Simulation summary

* Cu2HgSiSe2S2 in Fmm2: GAM unit-cell volume 730.5 Å³, number of atoms in the cell 32, volume per atom 22.83 Å³